Simulation summary

When monoclinic Ti<sub>2</sub>SnO<sub>6</sub> [C2/m] is calculated with B3LYP, the net moment per formula unit is 0.00 μB. We ran r2SCAN+rVV10 on monoclinic Ag<sub>3</sub>SbTe<sub>3</sub> [Cc] and found that its net moment per formula unit is 0.00 μB. We ran r2SCAN+rVV10 on Nd5CSe4 [I4/m] (remark: 4f moments left out) and found that its net moment per formula unit is 0.00 μB. When orthorhombic boron oxyfluoride (BOF) [Pca2<sub>1</sub>] is calculated with r2SCAN+D4, the net moment per formula unit is 0.00 μB. When tetragonal Ac<sub>2</sub>Te<sub>2</sub>ClF [P4/nmm] is calculated with r2SCAN+rVV10, the net moment per formula unit is 0.00 μB. We ran r²SCAN on tetragonal ErFeSi [P4/nmm] (remark: 4f moments left out; the magnetic order is undecided) and found that its net moment per formula unit is 2.95 μB. We ran GGA-PBE on orthorhombic CsAlCr<sub>2</sub>Se<sub>4</sub> [F222] and found that its net moment per formula unit is 0.00 μB. When tetragonal FePt<sub>2</sub>Ni [P4/mmm] is calculated with revPBE, the net moment per formula unit is 4.71 μB.